formula & symmetry & system & experiment & functional & remark & result \\
\hline
cubic LiBr (100)/tetragonal ZnSiAs2 (100) stack & - & - & - & r2SCAN+rVV10 & - & work of separation 0.257 J/m²; shortest distance across 2.65 Å; interface dipole 0.243 eV \\
La2Zn3InAl4 & Amm2 & - & - & MACE-MPA-0 (machine-learned potential) & - & lowest optical phonon at the zone centre (negative if imaginary) 66.41 cm⁻¹ \\
FeBr2Cl & Imm2 & - & - & r2SCAN+U+rVV10 & - & energy above hull 60 meV/atom; density 3.86 g/cm³ \\
In2Pd3Mg & P-3m1 & - & - & DFT (r2SCAN) & - & bulk modulus 126 GPa \\
MnWZr & Imma & - & - & DFT (r2SCAN) & - & elastic constant (C11) 355 GPa; elastic constant (C12) 100 GPa; elastic constant (C13) 127 GPa; elastic constant (C22) 292 GPa; elastic constant (C23) 95.2 GPa; elastic constant (C33) 253 GPa \\
Rh2O3(II)-type Fe2O3 & Pbcn & - & Fe2O3 (maghemite): saturation moment per atom 0.472 μB (powder) & r2SCAN-L & - & magnetic moment 1.92 μB/atom \\
Sn5Ba3 & Cmcm & - & - & DFT (r2SCAN) & - & mean Bader basin volume (Ba) 30.4 Å³; mean Bader basin volume (Sn) 38.7 Å³ \\
UCuNaTe3 & Cmcm & - & - & r2SCAN+rVV10 & - & band centre from the valence band top (filled shells, Te 5s) -10.73 eV; electrons per atom (filled shells, Te 5p) 4.5; band centre from the valence band top (filled shells, Te 5p) -2.32 eV \\
Dy3ReO7 & C2221 & - & - & DFT (r2SCAN) & - & mean Bader charge (Dy) 2.21 e; mean Bader charge (Re) 2.59 e; mean Bader charge (O) -1.32 e \\
amorphous S0.43Te0.22Sb0.19Ge0.16 & - & - & - & r2SCAN+rVV10 & a learned potential made the glass & harmonic heat capacity (500 K) 0.316 J/(g K); harmonic heat capacity (600 K) 0.319 J/(g K) \\
WZ indium(III) phosphide & - & +4.5% shear strain between [11-20] and [0001] & - & PET-OMAD-S (machine-learned potential) & - & energy relative to the unstrained cell 4.306 meV/atom; shear stress 1.181 GPa \\
Pu3NaK2O12 & R-3m & - & - & r2SCAN shifted to the HSE06 gap & - & refractive index at 589 nm (across c) 2.48; refractive index at 589 nm (along c) 2.12 \\
BaGeWO6 & P-31c & - & - & DFT (r2SCAN) & - & calculated least direct gap 2.79 eV; calculated band gap with spin-orbit coupling 2.76 eV \\
NiMgY & P-62m & - & - & DFT (r2SCAN) & - & states at the Fermi level per eV per atom of its element (Y 4d) 1.32; states at the Fermi level per eV per atom of its element (Ni 3d) 0.45 \\
SnHfSi4O12 & C2/c & - & - & DFT (r2SCAN) & - & calculated band gap 4.08 eV \\
strontium phosphinate & C2/c & (001)-oriented surface, HO termination above O & - & r2SCAN+rVV10 & - & surface energy 0.39 J/m2 \\
ordered MgScMo0.5W0.5O4 & C2/m & at 5 GPa & - & hybrid DFT (HSE06) & not the ground state & calculated band gap 1.67 eV \\
PaHS2 & R3m & - & - & r2SCAN+rVV10 shifted to the HSE06 gap & - & refractive index at 589 nm (across c) 3.31; refractive index at 589 nm (along c) 2.82 \\
Zn2AuMgSe4 & I-42m & +2.4% biaxial strain in the (001) plane & - & DFT (r2SCAN) & - & lowest optical phonon at the zone centre (negative if imaginary) 36.02 cm⁻¹ \\
rhombohedral InSe (0001)/hexagonal MoTe2 (0001) stack & - & - & - & r2SCAN+rVV10 & - & work of separation 0.24 J/m²; shortest distance across 3.73 Å; interface dipole 0.10 eV \\
MoSnSe4 & Imm2 & on the lattice of ZrSnSe4 & - & MS0 & - & largest spin moment on one atom 1.752 μB \\
Lu3AlO6 & R-3 & - & - & DFT (r2SCAN) & - & formation energy -3.71 eV/atom \\
Fe5(PO4)2(P2O7)2 & P21 & - & - & hybrid DFT (HSE06) & - & calculated band gap 1.04 eV \\
CrLi2Br4 & C2/m & - & - & hybrid DFT (HSE06) & - & mean distance from the Br site to its first shell of neighbours 2.745 Å \\
chalcopyrite copper aluminium diselenide & - & - & band gap 2.67 eV (direct) & an optimally tuned hybrid with spin-orbit coupling & - & calculated band gap 2.58 eV \\
Cu2HgGeTe3S & Cm & - & - & r2SCAN+SOC & The undoped crystal's own electrons and holes change the coefficient by 10 μV/K or more up to 10²⁰ per cm³ at 300 K, up to 10²⁰ at 600 K and up to 10²⁰ at 900 K, and the second set's often at heavier doping and lower temperature too. Those values, of which some even have their sign reversed, hang on the overlap, and on giving electrons and holes the same relaxation time. r2SCAN can close a real gap. HSE06 gives these bands a gap of 0.27 eV & undoped conductivity over relaxation time (best conducting, 300 K) 5.1 ×10¹⁸ per Ω m s; undoped conductivity over relaxation time (best conducting, 600 K) 6.9 ×10¹⁸ per Ω m s; undoped conductivity over relaxation time (best conducting, 900 K) 9.8 ×10¹⁸ per Ω m s; undoped conductivity over relaxation time (second, 300 K) 4.4 ×10¹⁸ per Ω m s; undoped conductivity over relaxation time (second, 600 K) 5.8 ×10¹⁸ per Ω m s; undoped conductivity over relaxation time (second, 900 K) 8.1 ×10¹⁸ per Ω m s \\
CrCu3S4 & I-42m & - & - & DFT (r2SCAN) & - & plasma frequency 2.02 eV; rms Fermi velocity 2.45 ×10⁵ m/s; resistivity times mean free path 31.5 ×10⁻¹⁶ Ω m²; lowest plasma frequency 1.53 eV; highest plasma frequency 2.23 eV; resistivity times mean free path along best axis 26.5 ×10⁻¹⁶ Ω m² \\
K2IrCuH6 & P-3m1 & - & - & r2SCAN+SOC & - & valence spin splitting 0.00 meV; valence spin splitting coefficient α 0.00 eV Å; conduction spin splitting 0.00 meV; conduction spin splitting coefficient α 0.00 eV Å \\
Pt3FeLa2Ge4 & P-4m2 & - & - & DFT (r2SCAN) & - & volume 19.2 Å³/atom \\
ZnAl2O4 & P-42m & on the lattice of CdAl2O4 & - & hybrid DFT (HSE06) & - & calculated smallest direct gap 4.233 eV \\
Al5Rh4Ru & P4/mmm & - & - & DFT (r2SCAN) & - & field gradient Vzz (Ru) 5.18 ×10²¹ V/m²; field gradient's asymmetry (Ru) 0.00; quadrupole coupling size (Ru) 57.6 MHz; highest NQR line (Ru) 17.3 MHz \\
RuThH6 & R-3m & - & - & DFT (r2SCAN) & - & r2SCAN gap without the coupling 2.39 eV \\